Computed values

We ran r²SCAN+rVV10 on Na2SiB3 [R-3m] and found that its total spin moment is 0.00 μB/formula unit.
We ran r²SCAN+rVV10 on As1 Ga2 In1 Se1 Te2 [Pmm2] and found that its total spin moment is 0.00 μB/formula unit.
We ran r²SCAN+rVV10 on SrAg2As2 [I4/mmm] and found that its total spin moment is 0.00 μB/formula unit.
We ran r²SCAN+U on Mn1 O6 Si2 Sr1 [C2/c] and found that its total spin moment is 0.00 μB/formula unit.
When Ti4NbC3N2 [R-3m] is calculated with DFT-r2SCAN, the total spin moment is 0.00 μB/formula unit.
When B3 Li1 [P4_2/mmc] is calculated with DFT-r2SCAN, the total spin moment is 0.00 μB/formula unit.
We ran DFT-r2SCAN on Ca1 Mg8 Pd4 [I4/mmm] and found that its total spin moment is 0.00 μB/formula unit.
When In15 Re1 S8 Se16 [P1] is calculated with r²SCAN+rVV10, the total spin moment is 0.00 μB/formula unit.